MgAuO2 (space group C2/m)
functional: HSE
unit cell volume: 194.0 Å³
number of atoms in the cell: 16

TlZnScC$_2$ (space group No. 115)
functional: GGA-PBE
cell volume: 85.50 Å³
number of formula units Z: 1
volume per atom: 17.10 Å³

PbGeSn4S4TeSe (space group Cm)
functional: r²SCAN
unit cell volume: 1366 Å³
number of formula units Z: 4

Ti4MnAs (space group P4/mcc)
functional: GGA-PBE
cell volume V (12 atoms): 193.8 Å³
volume per atom: 16.15 Å³